* AgIr₂Sc₃ (No. 65): DFT-PBEsol unit cell volume 205.3 Å³, number of atoms in the cell 12
* Ag3Cd2AsO6 (C2/m): DFT-PBEsol unit cell volume (24 atoms) 334.6 Å³
* AlN: DFT-PBEsol unit cell volume 41.91 Å³, number of atoms in the cell 4
* ThSb₂ (No. 129): r2SCAN+rVV10 unit cell volume 176.7 Å³, number of formula units Z 2
* LiPt3 (Pm-3m): DFT-PBEsol unit cell volume (4 atoms) 56.04 Å³
* ordered Hf₀.₅Zr₀.₅Se₂ (No. 166): DFT-PBEsol unit cell volume (hexagonal axes, 18 atoms) 378.7 Å³, volume per atom 21.04 Å³
* Cu₃W₄ (No. 42): PET-OMat-S (machine-learned potential) unit cell volume (28 atoms) 407.2 Å³
* Cd₄YSbO₄ (No. 123): PET-OMat-S (machine-learned potential) unit cell volume (10 atoms) 185.3 Å³
* CaC₂ (No. 63): DFT-PBE unit cell volume (Z = 4) 156.8 Å³, volume per atom 13.06 Å³
* ordered In₀.₂₅Ga₀.₇₅Sb₀.₅As₀.₅ (No. 160): DFT-PBEsol unit cell volume (hexagonal axes, 24 atoms) 647.7 Å³
* Rh₂RuTi₃ (No. 123): DFT-PBEsol unit cell volume 86.04 Å³, number of atoms in the cell 6, volume per atom 14.34 Å³
* InCo₄Fe₂Sb (No. 166): MACE-MPA-0 (machine-learned potential) unit cell volume (hexagonal axes, Z = 3) 318.2 Å³, volume per atom 13.26 Å³
* defect chalcopyrite Ga₂HgSe₄: DFT-r2SCAN unit cell volume (14 atoms) 366.1 Å³, volume per atom 26.15 Å³
* ordered In₀.₅Ga₀.₅Se (No. 156): PET-OMat-S+D3(BJ) (machine-learned potential) unit cell volume 215.1 Å³, number of atoms in the cell 8, volume per atom 26.88 Å³
* Na₂CN₂ (No. 12): DFT-HSE06 unit cell volume (10 atoms) 131.4 Å³, volume per atom 13.14 Å³
* PaNiAg4 (Pmmn): DFT-r2SCAN unit cell volume 430.6 Å³, number of atoms in the cell 24
* CuLaGe₂ (No. 166): DFT-HSE06 unit cell volume (hexagonal axes) 243.9 Å³, number of atoms in the cell 12
* Al₃Ga₃P₄As₂ (No. 156): rMS-RPBEl unit cell volume 259.4 Å³, number of atoms in the cell 12
* B₅AlP₅As (No. 156): DFT-r2SCAN unit cell volume (12 atoms) 159.5 Å³
* ordered InAs₀.₇₅Sb₀.₂₅ (No. 115): PET-OMAD-S (machine-learned potential) unit cell volume (8 atoms) 238.2 Å³, volume per atom 29.78 Å³
* MoTe (P63/m): DFT-r2SCAN unit cell volume (Z = 6) 349.7 Å³
* FeSn2F7 (Cmcm): r2SCAN+U+rVV10 unit cell volume 676.0 Å³, number of atoms in the cell 40, volume per atom 16.90 Å³
* In₂Ni (No. 123): DFT-r2SCAN unit cell volume (3 atoms) 58.45 Å³
* Sb2O3 (Fd-3m): r2SCANh unit cell volume 1444 Å³, number of atoms in the cell 80, volume per atom 18.05 Å³